| Compound | Symmetry | Case | Functional | Result |
|---|---|---|---|---|
| C24H24CoN6O4 | P-1 | - | r2SCAN+rVV10 | effective density of valence states at 300 K 5.2e+20 per cm³; distance to the next valence band of its spin 0.02 eV; distance to the valence top of the other spin 0.60 eV |
| V4ZnC3 | P63/mmc | - | r²SCAN | width of hyperbolic range 0.00 eV; mean interband ε2 from 800 to 2500 nm 45 |
| orthorhombic HfBa2STe2Se | Immm | +1.6% biaxial (010) strain at constant perpendicular cell length | CHGNet 0.3.0 (machine-learned potential) | energy relative to the unstrained cell 3.196 meV/atom; mean in-plane stress, positive in tension 0.885 GPa |
| Cu2MgTiS4 | I-42m | S vacancy | r2SCAN with HSE06 band edges | transition level above valence band (+2/+1) 0.37 eV; transition level below conduction band (+2/+1) 1.58 eV; transition level above valence band (+1/0) 1.46 eV; transition level below conduction band (+1/0) 0.49 eV; transition level above valence band (0/-1) 1.74 eV; transition level below conduction band (0/-1) 0.21 eV |
| orthorhombic BiFe2Sc6 | Immm | - | r²SCAN | nearest neighbours (Fe–Fe) 2.15 Å; nearest neighbours (Sc–Fe) 2.62 Å; nearest neighbours (Sc–Bi) 3.01 Å |
| monoclinic Sn3CuBa3 | C2/m | - | r²SCAN | mean Bader charge (Ba) 1.22 e; mean Bader charge (Cu) -0.43 e; mean Bader charge (Sn) -1.07 e |
| RbLiGe2Cl6 | C2/c | - | r2SCAN+rVV10 | nearest neighbours (Ge–Cl) 2.31 Å; nearest neighbours (Li–Cl) 2.40 Å; nearest neighbours (Rb–Cl) 3.29 Å |
| Fm-3m Al(110) on Cmce LaOS(111) | - | - | r2SCAN+rVV10 | shortest distance across 1.81 Å; interface dipole 1.98 eV |
| cubic TiNi2O4 | Fd-3m | - | r2SCAN+U | electron density of states mass 2.4 m_e; effective density of conduction states at 300 K 9.5e+19 per cm³; distance to the next conduction band of its spin 0.00 eV; distance to the conduction bottom of the other spin 0.66 eV; hole mass 1.8 m_e; hole density of states mass 2.2 m_e |
| LiNpMo2O8 | C2 | - | HSE06 | calculated band gap 1.6 eV |
| monoclinic Ti3Sr2O8 | C2/m | O 1s core-level photoemission, reference: IrO2, in space group 136 | r²SCAN | binding energy from the valence band top 527.55 eV; binding energy shift -2.45 eV; initial state part of the shift -3.74 eV; screening part of the shift 1.29 eV |
| xenotime TmPO4 | - | - | r²SCAN | mean phonon frequency (Tm) 147 cm-1; mean phonon frequency (P) 657 cm-1; mean phonon frequency (O) 525 cm-1 |
| orthorhombic ReAgO4 | Pmn2_1 | - | r²SCAN | hole mass (along a) 2.5 m_e; hole mass (along b) 2.7 m_e; hole mass (along c) 5.2 m_e |
| monoclinic Al3Mn2Cr4C3 | C2/c | - | r²SCAN | nearest neighbours (Cr–C) 1.96 Å; nearest neighbours (Mn–C) 2.03 Å; nearest neighbours (Mn–Al) 2.63 Å |
| hexagonal Sc3As2Te | P6_3/mmc | - | r²SCAN | states at the Fermi level per eV per atom of its element (Sc 3d) 0.53; states at the Fermi level per eV per atom of its element (As 4s) 0.001; states at the Fermi level per eV per atom of its element (As 4p) 0.031; states at the Fermi level per eV per atom of its element (Te 5s) 0.003; states at the Fermi level per eV per atom of its element (Te 5p) 0.033 |
| orthorhombic Zn5PdCa2 | Cmcm | - | r²SCAN | mean Bader charge (Ca) 1.40 e; mean Bader charge (Pd) -1.22 e; mean Bader charge (Zn) -0.31 e |